DFT results

Calculations on WEuRa2O6 (Fm-3m) with DFT (r2SCAN) yield an interband ε2 (3 eV) of 0.02 and an interband ε2 (5 eV) of 7.3.
With DFT (r2SCAN), we obtain for AuCu3-type Tl3Yb an interband ε2 (0.5 eV) of 131, an interband ε2 (0.75 eV) of 97, an interband ε2 (1 eV) of 45, an interband ε2 (1.25 eV) of 33, an interband ε2 (1.5 eV) of 21 and an interband ε2 (2 eV) of 8.7.
Calculations on IrPtGe2 (P21/m) with DFT (r2SCAN) yield an interband ε2 (0.5 eV) of 5.8, an interband ε2 (0.75 eV) of 8.1, an interband ε2 (1 eV) of 17, an interband ε2 (1.25 eV) of 17, an interband ε2 (1.5 eV) of 19 and an interband ε2 (2 eV) of 17.
With DFT (r2SCAN), we obtain for AuPt2Ni (P4/mmm) an interband ε2 (3 eV) of 11 and an interband ε2 (5 eV) of 4.8.
With DFT (r2SCAN), we obtain for Pd4Y2GeSi3 (P-4m2) an interband ε2 (0.5 eV) of 53, an interband ε2 (0.75 eV) of 37, an interband ε2 (1 eV) of 24, an interband ε2 (1.25 eV) of 21, an interband ε2 (1.5 eV) of 16 and an interband ε2 (2 eV) of 12.
Calculations on InAu2Te4 (I41/amd) with r2SCAN+rVV10 yield an interband ε2 (3 eV) of 10 and an interband ε2 (5 eV) of 9.9.
With DFT (r2SCAN), we obtain for C54 TiSi2 (Fddd) an interband ε2 (3 eV) of 16 and an interband ε2 (5 eV) of 21.
Calculations on IrVTi2 (P4/mmm) with DFT (r2SCAN) yield an interband ε2 (0.5 eV) of 63, an interband ε2 (0.75 eV) of 42, an interband ε2 (1 eV) of 37, an interband ε2 (1.25 eV) of 36, an interband ε2 (1.5 eV) of 36 and an interband ε2 (2 eV) of 23.
Calculations on PtIr3Sr2Ge4 (P-4m2) with DFT (r2SCAN) yield an interband ε2 (0.5 eV) of 67, an interband ε2 (0.75 eV) of 49, an interband ε2 (1 eV) of 45, an interband ε2 (1.25 eV) of 41, an interband ε2 (1.5 eV) of 27 and an interband ε2 (2 eV) of 11.
With DFT (r2SCAN), we obtain for NiB (Cmcm) an interband ε2 (3 eV) of 11 and an interband ε2 (5 eV) of 7.7.
Calculations on Zn6AuPt2 (Immm) with DFT (r2SCAN) yield an interband ε2 (0.5 eV) of 30, an interband ε2 (0.75 eV) of 31, an interband ε2 (1 eV) of 31, an interband ε2 (1.25 eV) of 25, an interband ε2 (1.5 eV) of 21 and an interband ε2 (2 eV) of 15.
Calculations on Zn4PdLa2Ge3 (P-4m2) with DFT (r2SCAN) yield an interband ε2 (0.5 eV) of 32, an interband ε2 (0.75 eV) of 24, an interband ε2 (1 eV) of 31, an interband ε2 (1.25 eV) of 22, an interband ε2 (1.5 eV) of 24 and an interband ε2 (2 eV) of 25.